Simulation summary

At the r2SCAN level, ordered W0.75Mo0.25 (Immm) shows a ρ(300 K) of 5.4 micro-ohm cm. According to PBEsol + spin-orbit coupling, ThRhSn (P-62m) has a ρ(300 K) of 46.0 micro-ohm cm.